Calculated properties

r2SCAN+rVV10 gives ScPSe2S2 (P-1) a constant-volume heat capacity at 50 K of 37.2 J/(mol K), a constant-volume heat capacity at 100 K of 77.4 J/(mol K), a constant-volume heat capacity at 200 K of 116.4 J/(mol K), a constant-volume heat capacity at 298 K of 132.0 J/(mol K), a constant-volume heat capacity at 600 K of 144.6 J/(mol K) and a constant-volume heat capacity at 1000 K of 147.6 J/(mol K).

r2SCAN predicts that SnZr2C MAX phase has a constant-volume heat capacity at 50 K of 20.8 J/(mol K), a constant-volume heat capacity at 100 K of 48.8 J/(mol K), a constant-volume heat capacity at 200 K of 74.4 J/(mol K), a constant-volume heat capacity at 298 K of 85.6 J/(mol K), a constant-volume heat capacity at 600 K of 95.6 J/(mol K) and a constant-volume heat capacity at 1000 K of 98.0 J/(mol K).